Computed values

Q: What does r2SCAN shifted to the HSE06 gap with spin–orbit coupling give for SrBi$_{6}$O$_{20}$P$_{4}$ (P-1, #2)?
A: The refractive index at 589 nm (at 28° from b) is 2.07, the refractive index at 589 nm (at 59° from c) is 2.12 and the refractive index at 589 nm (at 38° from c) is 2.13.

Q: What does r2SCAN+rVV10 shifted to the HSE06 gap give for AuFr$_{4}$Cl$_{3}$ (Cmmm, #65)?
A: The refractive index at 589 nm (along a) is 1.83, the refractive index at 589 nm (along b) is 1.83 and the refractive index at 589 nm (along c) is 1.84.

Task: estimate the r2SCAN shifted to the HSE06 gap result for ScPtAgO$_{4}$ (Imma, #74).
Answer: refractive index at 589 nm (along a) 2.61, refractive index at 589 nm (along b) 2.53 and refractive index at 589 nm (along c) 2.50

Q: What does r2SCAN shifted to the HSE06 gap with spin–orbit coupling give for MgPbF$_{4}$ (Cmc2$_{1}$, #36)?
A: The refractive index at 589 nm (along a) is 1.71, the refractive index at 589 nm (along b) is 1.68 and the refractive index at 589 nm (along c) is 1.72.

Task: estimate the r2SCAN shifted to the HSE06 gap result for NbAgK$_{2}$O$_{4}$ (I-4, #82).
Answer: refractive index at 589 nm (across c) 1.84 and refractive index at 589 nm (along c) 1.83

Q: What does r2SCAN+rVV10 shifted to the HSE06 gap give for PuLiBr$_{4}$ (P2/m, #10)?
A: The refractive index at 589 nm (at 22° from a) is 1.79, the refractive index at 589 nm (along b) is 1.86 and the refractive index at 589 nm (at 20° from c) is 1.87.

Q: What does r2SCAN shifted to the HSE06 gap give for RbPbVO5 (C2/c)?
A: The refractive index at 589 nm (nearly perpendicular to the bc plane) is 2.06, the refractive index at 589 nm (along b) is 2.19 and the refractive index at 589 nm (at 7° from c) is 2.21.

Task: estimate the r2SCAN+rVV10 shifted to the HSE06 gap result for Sr$_{6}$Br$_{5}$Cl$_{7}$ (Amm2, #38).
Answer: refractive index at 589 nm (along a) 1.69, refractive index at 589 nm (along b) 1.65 and refractive index at 589 nm (along c) 1.68

Q: What does r2SCAN shifted to the HSE06 gap give for La$_{3}$TlRb$_{4}$O$_{8}$ (R-3m, #166)?
A: The refractive index at 589 nm (across c) is 2.06 and the refractive index at 589 nm (along c) is 1.93.

Task: estimate the r2SCAN shifted to the HSE06 gap result for SrAsH (R3m).
Answer: refractive index at 589 nm (across c) 2.86 and refractive index at 589 nm (along c) 2.70

Task: estimate the r2SCAN shifted to the HSE06 gap result for ordered Ba$_{0.5}$Sr$_{0.5}$O (R-3m, #166).
Answer: refractive index at 589 nm (across c) 1.92 and refractive index at 589 nm (along c) 1.93

Q: What does r2SCAN+rVV10 shifted to the HSE06 gap give for cesium zinc sulfide (Cs2ZnS2) (Ibam)?
A: The refractive index at 589 nm (along a) is 2.05, the refractive index at 589 nm (along b) is 2.05 and the refractive index at 589 nm (along c) is 2.14.

Q: What does r2SCAN shifted to the HSE06 gap give for Cs3CuHg2F9 (C2/m)?
A: The refractive index at 589 nm (at 45° from a) is 1.68, the refractive index at 589 nm (at 45° from c) is 1.70 and the refractive index at 589 nm (along b) is 1.70.

Task: estimate the r2SCAN+rVV10 shifted to the HSE06 gap result for C$_{26}$H$_{34}$Br$_{4}$Ru$_{2}$ (P-1, #2).
Answer: refractive index at 589 nm (at 35° from a) 1.81, refractive index at 589 nm (at 33° from c) 1.89 and refractive index at 589 nm (at 48° from b) 1.97

Task: estimate the r2SCAN+rVV10 shifted to the HSE06 gap result for La2Te3 (Pnma).
Answer: refractive index at 589 nm (along a) 3.39, refractive index at 589 nm (along b) 3.41 and refractive index at 589 nm (along c) 3.50

Q: What does r2SCAN+U shifted to the HSE06 gap give for Mn$_{3}$RbO$_{6}$ (C2/m, #12)?
A: The refractive index at 589 nm (nearly perpendicular to the ab plane) is 1.86, the refractive index at 589 nm (at 6° from a) is 2.18 and the refractive index at 589 nm (along b) is 2.28.

Task: estimate the r2SCAN shifted to the HSE06 gap result for KFrF$_{4}$ (C2/c, #15).
Answer: refractive index at 589 nm (at 33° from c) 1.35, refractive index at 589 nm (at 11° from a) 1.49 and refractive index at 589 nm (along b) 1.65

Task: estimate the r2SCAN+U shifted to the HSE06 gap result for SnMnTl$_{2}$F$_{6}$ (R-3, #148).
Answer: refractive index at 589 nm (across c) 1.93 and refractive index at 589 nm (along c) 1.98

Q: What does r2SCAN shifted to the HSE06 gap give for armstrongite (CaZrSi$_{6}$O$_{15}$·2H$_{2}$O)?
A: The refractive index at 589 nm (at 13° from c) is 1.54, the refractive index at 589 nm (along b) is 1.56 and the refractive index at 589 nm (at 32° from a) is 1.57.

Q: What does r2SCAN+rVV10 shifted to the HSE06 gap give for SnRbBr$_{2}$Cl (I4/mcm, #140)?
A: The refractive index at 589 nm (across c) is 2.54 and the refractive index at 589 nm (along c) is 2.40.

Q: What does r2SCAN shifted to the HSE06 gap give for Al$_{3}$Ca$_{3}$N$_{5}$ (P-1, #2)?
A: The refractive index at 589 nm (at 20° from b) is 2.18, the refractive index at 589 nm (at 43° from c) is 2.21 and the refractive index at 589 nm (at 44° from a) is 2.22.

Task: estimate the r2SCAN shifted to the HSE06 gap result for AgCu2SiF8 (P-1).
Answer: refractive index at 589 nm (at 20° from c) 1.26, refractive index at 589 nm (at 47° from b) 1.61 and refractive index at 589 nm (at 34° from a) 1.65

Q: What does r2SCAN shifted to the HSE06 gap give for F-type samarium disilicate?
A: The refractive index at 589 nm (at 37° from c) is 1.75, the refractive index at 589 nm (at 50° from b) is 1.76 and the refractive index at 589 nm (at 35° from a) is 1.76.

Task: estimate the r2SCAN+rVV10 shifted to the HSE06 gap result for Y$_{2}$CeNa$_{3}$Se$_{6}$ (C2/m, #12).
Answer: refractive index at 589 nm (perpendicular to the ab plane) 2.14, refractive index at 589 nm (along a) 2.25 and refractive index at 589 nm (along b) 2.25

Q: What does r2SCAN+rVV10 shifted to the HSE06 gap give for C$_{11}$H$_{14}$Cl$_{2}$O (P2$_{1}$, #4)?
A: The refractive index at 589 nm (along b) is 1.65, the refractive index at 589 nm (at 5° from a) is 1.67 and the refractive index at 589 nm (nearly perpendicular to the ab plane) is 1.78.

Q: What does r2SCAN+rVV10 shifted to the HSE06 gap give for ordered CdI$_{1.5}$Br$_{0.5}$ (Pmm2, #25)?
A: The refractive index at 589 nm (along a) is 2.09, the refractive index at 589 nm (along b) is 2.14 and the refractive index at 589 nm (along c) is 2.15.

Q: What does r2SCAN shifted to the HSE06 gap give for UY$_{3}$Na$_{3}$S$_{8}$ (R-3m, #166)?
A: The refractive index at 589 nm (across c) is 2.24 and the refractive index at 589 nm (along c) is 2.07.

Task: estimate the r2SCAN shifted to the HSE06 gap result for Al$_{4}$BaO$_{7}$ (C2/c, #15).
Answer: refractive index at 589 nm (at 30° from a) 1.62, refractive index at 589 nm (along b) 1.64 and refractive index at 589 nm (at 45° from c) 1.64

Task: estimate the r2SCAN shifted to the HSE06 gap result for RuLiCsF$_{6}$ (P312, #149).
Answer: refractive index at 589 nm (across c) 1.54 and refractive index at 589 nm (along c) 1.53

Task: estimate the r2SCAN shifted to the HSE06 gap result for double perovskite RuLa$_{2}$NaO$_{6}$.
Answer: refractive index at 589 nm (at 4° from c) 2.28, refractive index at 589 nm (along b) 2.34 and refractive index at 589 nm (nearly perpendicular to the bc plane) 2.35

Q: What does r2SCAN+rVV10 shifted to the HSE06 gap give for Fr3Rb2AuSb2 (R-3m)?
A: The refractive index at 589 nm (across c) is 3.20 and the refractive index at 589 nm (along c) is 4.87.

Task: estimate the r2SCAN+rVV10 shifted to the HSE06 gap result for ZrCaLi$_{2}$Cl$_{8}$ (P-1, #2).
Answer: refractive index at 589 nm (at 47° from b) 1.76, refractive index at 589 nm (at 26° from c) 1.80 and refractive index at 589 nm (at 35° from a) 1.83